First-principles data

Ag3Au2Zn8 intermetallic (R-3m, no. 166) was studied in DFT (r2SCAN), where its permittivity at 633 nm (ε1) equals -16 and its permittivity at 633 nm (ε2) equals 25.